Calculated properties

According to r2SCAN+rVV10, KNaRuBr6 in P312 has a total magnetic moment per atom of 0.00 μ_B/atom. According to optB86b-vdW, Bi substituting for Sb in Mg8LaSb6 in R-3 (1 in 12) (remark: doubtful: it includes the strain energy of another functional's geometry) has a ΔE_sub of 0.43 eV. According to DFT (r2SCAN), orthorhombic Al4 B1 In1 P2 Sb4 in Pmm2, #25 (superlattice, 1/1 stacking) has a theoretical density of 4.290 g cm⁻³, a mean nearest-neighbour distance of 2.410 angstrom, a lattice parameter along the a axis of 4.138 angstrom, a b-axis lattice constant of 12.52 angstrom, a lattice parameter c of 5.845 angstrom and a mean interatomic distance between indium and its 4 nearest neighbouring atoms of 2.656 angstrom. At the DFT (PBEsol) level, tetragonal Fe-Mn-Pt-Ni compound Fe2MnPt2Ni in P4mm, #99 (remark: not the ground state) shows an average DOS within approximately ±0.4 eV of the Fermi level of 0.888 states/eV per atom, a DOS spin polarization near E_F of -25.70 % and a maximum local spin moment of 3.429 μ_B. According to DFT (r2SCAN), full-Heusler YPd2Sn has a 4d-projected electron count per Y site in the occupied bands of 2.0, a normalized first moment of the occupied Y 4d projected density of states about E_F of -2.88 eV, a 4d-projected electron count per Pd site in the occupied bands of 9.3, a normalized first moment of the occupied Pd 4d projected density of states about E_F of -3.22 eV, a 5s-projected electron count per Sn site in the occupied bands of 1.3 and a normalized first moment of the occupied Sn 5s projected density of states about E_F of -7.90 eV. According to r2SCAN+rVV10 with HSE06 band edges, TiSi2 (111) [Fddd] on an orthorhombic MgTi2O5 (001) substrate (remark: this method failed a lab check: a barrier's change between two metals on one substrate) has an electron barrier height of 0.50 eV and a hole barrier height of 3.95 eV. According to DFT (r2SCAN), triclinic sodium peroxydisulfate (Na2S2O8) in P-1, #2 (absolute temperature 300 K) has a heat capacity at constant volume (C_v) of 2.18 MJ/(m³ K). At the DFT-LDA level, Y4Si3GeO14 in Pm (remark: doubtful: it includes the strain energy of another functional's geometry) shows a heat of formation of -3.38 eV per atom.